[PBEsol] hexagonal YSiGe (space group P63/mmc): cell volume V (Z = 2) = 118.9 Å³
[PBEsol] CaGe2 (space group P6/mmm): unit cell volume (Z = 1) = 68.32 Å³
[r²SCAN] RbInSn2Te6 (space group P1): volume of the conventional unit cell (Z = 1) = 407.5 Å³, volume per atom = 40.75 Å³
[EAM (force field)] CsCl-type NiAl: volume of the conventional unit cell = 22.71 Å³, number of formula units Z = 1
[r²SCAN] monoclinic La2Si2O7 (space group P21/c): volume of the conventional unit cell = 319.4 Å³, number of formula units Z = 2
[PBEsol] tetragonal Cs2GaCl5 (space group I4mm): unit cell volume (Z = 2) = 534.5 Å³
[SevenNet-l3i5 (machine-learned potential)] orthorhombic Ti3NbSi2 (space group Cmmm): unit-cell volume (12 atoms) = 187.4 Å³, volume per atom = 15.62 Å³
[r²SCAN+rVV10] CdZnHf2N4 (space group P3m1): cell volume V = 101.8 Å³, number of formula units Z = 1, volume per atom = 12.73 Å³
[PBEsol] monoclinic Sc3In2AlN6 (space group C2/m): unit-cell volume = 269.0 Å³, number of atoms in the cell = 24
[r²SCAN] orthorhombic Sc4Al3Sn (space group Pmm2): unit cell volume = 175.4 Å³, number of formula units Z = 1, volume per atom = 21.92 Å³
[r²SCAN] AlB2-type HoB2: unit cell volume (Z = 1) = 35.70 Å³
[HSE06] orthorhombic NaLuCl4 (space group Pbcn): unit cell volume (24 atoms) = 673.4 Å³, volume per atom = 28.06 Å³
[r²SCAN] Ti3PdC (space group Imma): cell volume V = 284.2 Å³, number of atoms in the cell = 20
[MACE-MPA-0 (machine-learned potential)] cubic LiPtIn2 (space group Fm-3m): cell volume (16 atoms) = 289.3 Å³
[HSE06] Cs2AuH5 (space group I4mm): unit cell volume (Z = 2) = 376.5 Å³
[r²SCAN] Co2VSn (space group Fm-3m): unit cell volume = 213.3 Å³, number of atoms in the cell = 16, volume per atom = 13.33 Å³
[rev-vdW-DF2] rhombohedral V2CoNiSi8 (space group R3m): cell volume (hexagonal axes, 36 atoms) = 506.3 Å³, volume per atom = 14.06 Å³
[r²SCAN] tetragonal LaY5Ag4 (space group P4/mmm): volume of the unit cell (Z = 1) = 262.0 Å³
[r²SCAN] tetragonal NbFe2Rh3 (space group P4/mmm): unit cell volume (Z = 8) = 654.7 Å³
[r²SCAN] monoclinic Cu2ZrSeS2 (space group C2/m): cell volume = 483.8 Å³, number of atoms in the cell = 24
[GFN1-xTB (tight binding)] cubic TaPt7 (space group Fm-3m): volume of the conventional unit cell (32 atoms) = 534.7 Å³
[LDA+U] monoclinic HfSiN2O (space group P21): conventional cell volume (Z = 2) = 151.6 Å³
[PBEsol] orthorhombic Fr2CuAgTiSe4 (space group C222): unit cell volume (18 atoms) = 516.3 Å³
[r²SCAN] cubic Ta3Sb (space group Pm-3m): volume of the unit cell (4 atoms) = 73.77 Å³
[optB88-vdW] tetragonal SbBN2 (space group P-4m2) (remark: doubtful: it relaxed to a cell whose proportions differ from the given one's by over 8%): unit-cell volume = 43.85 Å³, number of formula units Z = 1
[r²SCAN+rVV10] monoclinic CuICl (space group P21/c): unit-cell volume (Z = 4) = 323.9 Å³, volume per atom = 26.99 Å³
[r²SCAN] ErBO3 (space group C2/c): unit cell volume (60 atoms) = 634.8 Å³
[LDA] rhombohedral Na2Cl3 (space group R-3c): unit cell volume (hexagonal axes, Z = 6) = 647.4 Å³
[PBEsol+U] orthorhombic Ti2N2O (space group Cmc21): unit-cell volume (20 atoms) = 334.1 Å³
[MACE-MPA-0 (machine-learned potential)] tetragonal In4GaN5 (space group I4/m): volume of the unit cell = 247.0 Å³, number of formula units Z = 2
[r²SCAN] tetragonal NiRh18Zn10B8 (space group P4/mbm): unit-cell volume = 891.7 Å³, number of atoms in the cell = 74
[r²SCAN] hexagonal La(BF4)3 (space group P63/m): conventional cell volume = 424.0 Å³, number of formula units Z = 2, volume per atom = 13.25 Å³